DFT results

DFT (r2SCAN) run on Fe6AlSi (P4/mmm, #123) finished: interband imaginary permittivity ε″ at 3 eV = 14, interband imaginary permittivity ε″ at 5 eV = 7.1
DFT (r2SCAN) run on MoNiPt (Imm2, #44) finished: interband imaginary permittivity ε″ at 3 eV = 30, interband imaginary permittivity ε″ at 5 eV = 8.7
DFT (r2SCAN) run on Y5ZrN6 (C2/m, #12) finished: interband imaginary permittivity ε″ at 3 eV = 4.9, interband imaginary permittivity ε″ at 5 eV = 3.5
DFT (r2SCAN) run on Heusler TiMnCo2 finished: interband imaginary permittivity ε″ at 3 eV = 29, interband imaginary permittivity ε″ at 5 eV = 7.5
DFT (r2SCAN) run on HfAgAu2 (Fm-3m, #225) finished: interband imaginary permittivity ε″ at 3 eV = 7.0, interband imaginary permittivity ε″ at 5 eV = 10
DFT (r2SCAN) run on Ca3CuAu (C2/m, #12) finished: interband imaginary permittivity ε″ at 3 eV = 2.9, interband imaginary permittivity ε″ at 5 eV = 4.1
DFT (r2SCAN) run on Sc2PTe (R3m, #160) finished: interband imaginary permittivity ε″ at 3 eV = 10, interband imaginary permittivity ε″ at 5 eV = 7.9
DFT (r2SCAN) run on Ni2RuAl3 (P4/mmm, #123) finished: interband imaginary permittivity ε″ at 0.5 eV = 46, interband imaginary permittivity ε″ at 0.75 eV = 31, interband imaginary permittivity ε″ at 1 eV = 26, interband imaginary permittivity ε″ at 1.25 eV = 20, interband imaginary permittivity ε″ at 1.5 eV = 17, interband imaginary permittivity ε″ at 2 eV = 13
DFT (r2SCAN) run on ZrMnGa2 (P4/mmm, #123) finished: interband imaginary permittivity ε″ at 3 eV = 15, interband imaginary permittivity ε″ at 5 eV = 11
DFT (r2SCAN) run on Ca2AgIn7 (P-4m2, #115) finished: interband imaginary permittivity ε″ at 0.5 eV = 33, interband imaginary permittivity ε″ at 0.75 eV = 28, interband imaginary permittivity ε″ at 1 eV = 36, interband imaginary permittivity ε″ at 1.25 eV = 33, interband imaginary permittivity ε″ at 1.5 eV = 33, interband imaginary permittivity ε″ at 2 eV = 31
DFT (r2SCAN) run on CrFe3 (Fm-3m) finished: interband imaginary permittivity ε″ at 3 eV = 30, interband imaginary permittivity ε″ at 5 eV = 7.9
DFT (r2SCAN) run on La2Pd3Sn4Ge (P-4m2, #115) finished: interband imaginary permittivity ε″ at 3 eV = 13, interband imaginary permittivity ε″ at 5 eV = 8.3
DFT (r2SCAN) run on BaPdGe2 (Pmmn, #59) finished: interband imaginary permittivity ε″ at 0.5 eV = 19, interband imaginary permittivity ε″ at 0.75 eV = 13, interband imaginary permittivity ε″ at 1 eV = 10, interband imaginary permittivity ε″ at 1.25 eV = 9.8, interband imaginary permittivity ε″ at 1.5 eV = 13, interband imaginary permittivity ε″ at 2 eV = 12
r²SCAN+rVV10 run on rock-salt CdTe finished: interband imaginary permittivity ε″ at 3 eV = 21, interband imaginary permittivity ε″ at 5 eV = 8.0
DFT (r2SCAN) run on Ba3Pt2Ga9 (Immm, #71) finished: interband imaginary permittivity ε″ at 3 eV = 12, interband imaginary permittivity ε″ at 5 eV = 6.6
DFT (r2SCAN) run on Hf3Zr3PtBi2 (P-62m) finished: interband imaginary permittivity ε″ at 0.5 eV = 38, interband imaginary permittivity ε″ at 0.75 eV = 31, interband imaginary permittivity ε″ at 1 eV = 27, interband imaginary permittivity ε″ at 1.25 eV = 29, interband imaginary permittivity ε″ at 1.5 eV = 30, interband imaginary permittivity ε″ at 2 eV = 21
DFT (r2SCAN) run on Y5Zn4Ga (P4/mmm, #123) finished: interband imaginary permittivity ε″ at 3 eV = 14, interband imaginary permittivity ε″ at 5 eV = 5.0
DFT (r2SCAN) run on HfVCo4 (F-43m) finished: interband imaginary permittivity ε″ at 0.5 eV = 91, interband imaginary permittivity ε″ at 0.75 eV = 73, interband imaginary permittivity ε″ at 1 eV = 61, interband imaginary permittivity ε″ at 1.25 eV = 55, interband imaginary permittivity ε″ at 1.5 eV = 33, interband imaginary permittivity ε″ at 2 eV = 25
DFT (r2SCAN) run on SrMgZn2 (Pnma, #62) finished: interband imaginary permittivity ε″ at 3 eV = 6.3, interband imaginary permittivity ε″ at 5 eV = 3.1
DFT (r2SCAN) run on Y2Rh4AlGe3 (P-4m2, #115) finished: interband imaginary permittivity ε″ at 0.5 eV = 65, interband imaginary permittivity ε″ at 0.75 eV = 43, interband imaginary permittivity ε″ at 1 eV = 35, interband imaginary permittivity ε″ at 1.25 eV = 23, interband imaginary permittivity ε″ at 1.5 eV = 19, interband imaginary permittivity ε″ at 2 eV = 14
DFT (r2SCAN) run on BaMg4Ag2 (P42/mnm) finished: interband imaginary permittivity ε″ at 0.5 eV = 67, interband imaginary permittivity ε″ at 0.75 eV = 51, interband imaginary permittivity ε″ at 1 eV = 42, interband imaginary permittivity ε″ at 1.25 eV = 29, interband imaginary permittivity ε″ at 1.5 eV = 23, interband imaginary permittivity ε″ at 2 eV = 18
DFT (r2SCAN) run on ordered Sr0.25Ca0.75Ag (P4/mmm, #123) finished: interband imaginary permittivity ε″ at 0.5 eV = 11, interband imaginary permittivity ε″ at 0.75 eV = 3.8, interband imaginary permittivity ε″ at 1 eV = 3.3, interband imaginary permittivity ε″ at 1.25 eV = 4.3, interband imaginary permittivity ε″ at 1.5 eV = 6.1, interband imaginary permittivity ε″ at 2 eV = 10
DFT (r2SCAN) run on MgGa2Sn2 (P4/mbm) finished: interband imaginary permittivity ε″ at 3 eV = 8.5, interband imaginary permittivity ε″ at 5 eV = 1.8
DFT (r2SCAN) run on Zr3Cu3Al2 (P-62m) finished: interband imaginary permittivity ε″ at 3 eV = 12, interband imaginary permittivity ε″ at 5 eV = 8.7